Computed values

Crystal  Symmetry  Theory  Result
CsSr(N3)3  C2/c  r2SCAN  elastic constant (C46) -3.9 GPa
BiNSbSc4  Cmcm  r2SCAN  elastic constant (C11) 167 GPa; elastic constant (C12) 47.3 GPa; elastic constant (C13) 37.5 GPa; elastic constant (C22) 175 GPa; elastic constant (C23) 47.5 GPa; elastic constant (C33) 167 GPa
HgRb6Se4  P6_3mc  r²SCAN+rVV10  elastic constant (C11) 36.1 GPa; elastic constant (C12) 16.7 GPa; elastic constant (C13) 14.9 GPa; elastic constant (C33) 20.1 GPa; elastic constant (C44) 9.4 GPa
CuGeSiTi  P4/nmm  r2SCAN  elastic constant (C11) 230 GPa; elastic constant (C12) 96.0 GPa; elastic constant (C13) 84.7 GPa; elastic constant (C33) 201 GPa; elastic constant (C44) 102 GPa; elastic constant (C66) 106 GPa
FeCo7  Cmmm  r2SCAN  elastic constant (C44) 152 GPa; elastic constant (C55) 154 GPa; elastic constant (C66) 36.5 GPa
Hf2Zr2C3  C2/m  r2SCAN  elastic constant (C44) 135 GPa; elastic constant (C55) 122 GPa; elastic constant (C66) 134 GPa; elastic constant (C15) 7.3 GPa; elastic constant (C25) 1.5 GPa; elastic constant (C35) 11.8 GPa
NbOsSb  F-43m  r2SCAN  elastic constant (C11) 300 GPa; elastic constant (C12) 143 GPa; elastic constant (C44) 80.3 GPa
AuO3Sr2  Immm  r2SCAN  elastic constant (C44) 64.7 GPa; elastic constant (C55) 29.5 GPa; elastic constant (C66) 18.9 GPa
Al3SiY2  Pmm2  r2SCAN  elastic constant (C44) 65.6 GPa; elastic constant (C55) 64.0 GPa; elastic constant (C66) 65.5 GPa
Ba8IrPt3  R-3m  r²SCAN+rVV10  elastic constant (C11) 37.5 GPa; elastic constant (C12) 14.2 GPa; elastic constant (C13) 9.3 GPa; elastic constant (C33) 13.9 GPa; elastic constant (C44) 4.1 GPa; elastic constant (C14) 1.5 GPa
SSeSn  P6_3mc  r²SCAN+rVV10  elastic constant (C11) 123 GPa; elastic constant (C12) 33.5 GPa; elastic constant (C13) 12.1 GPa; elastic constant (C33) 28.3 GPa; elastic constant (C44) 10.3 GPa
ErSiTi  P4/nmm  r2SCAN  elastic constant (C11) 152 GPa; elastic constant (C12) 90.2 GPa; elastic constant (C13) 52.0 GPa; elastic constant (C33) 194 GPa; elastic constant (C44) 65.0 GPa; elastic constant (C66) 101 GPa